Computed values

Formula	Space group	Theory	Result
FePd5Sb	P4/mmm	PBEsol	volume of the unit cell 112.1 Å³; number of atoms in the cell 7
cubic ScHf7O16 (scandium hafnium oxide)	Fm-3m	r²SCAN0	unit cell volume (96 atoms) 1024 Å³
trigonal InGa3N3As	P3m1	PET-OMat-S (machine-learned potential)	unit-cell volume 123.4 Å³; number of formula units Z 1
orthorhombic Ta2NbGe4Si2	C222	PBE	volume of the unit cell (18 atoms) 285.0 Å³
tetragonal Hg2Cd2S3Se	P4/mmm	r2SCAN	cell volume 171.6 Å³; number of formula units Z 1
La8PdAg2	C2/m	r2SCAN	unit cell volume (Z = 2) 687.5 Å³; volume per atom 31.25 Å³
HfTi3Ge	I4/mmm	r2SCAN	volume of the unit cell 353.8 Å³; number of formula units Z 4
triclinic NaCaNi4In4 intermetallic	P-1	GAM	cell volume (Z = 1) 215.3 Å³; volume per atom 21.53 Å³
hexagonal WO3	P6/mmm	PET-MAD-S 1.6 (machine-learned potential)	unit cell volume 178.9 Å³; number of formula units Z 3
triclinic Ti2TaMoC3 (titanium tantalum molybdenum carbide)	P-1	PBEsol	conventional cell volume (14 atoms) 161.3 Å³
orthorhombic Ga3PAs2	Immm	r²SCAN+D4	volume of the conventional unit cell 215.0 Å³; number of atoms in the cell 12
trigonal LiAgNpBr6 (lithium silver neptunium bromide)	P-31c	r²SCAN+U	cell volume V (18 atoms) 532.3 Å³
LaBiLu2O6	Pm	CHGNet 0.3.0 (machine-learned potential)	unit cell volume 147.2 Å³; number of atoms in the cell 10; volume per atom 14.72 Å³
monoclinic AgPd(BF4)2	C2/m	r2SCAN	cell volume 340.6 Å³; number of formula units Z 2; volume per atom 14.19 Å³
LiFeF3	Cc	r²SCAN+U	unit-cell volume 214.0 Å³; number of formula units Z 4
monoclinic (HClO)(Cl2)·H2O	Cm	rev-vdW-DF2	volume of the conventional unit cell (16 atoms) 275.0 Å³; volume per atom 17.19 Å³